First-principles data

According to PBEsol, ScNiCoIn (space group F-43m) has a volume of the unit cell (Z = 4) of 234.1 Å³. According to PBEsol, CsScSeTe (space group R3m) has a volume of the unit cell (hexagonal axes) of 372.6 Å³, a number of formula units Z of 3 and a volume per atom of 31.05 Å³. At the r²SCAN level, CuFe3Mn4As4 (space group Pm, #6) shows a volume of the unit cell (Z = 1) of 176.9 Å³. At the PET-OMat-S (machine-learned potential) level, Zr3CoSi3 (space group C2/m) shows a volume of the unit cell of 462.9 Å³, a number of formula units Z of 4 and a volume per atom of 16.53 Å³.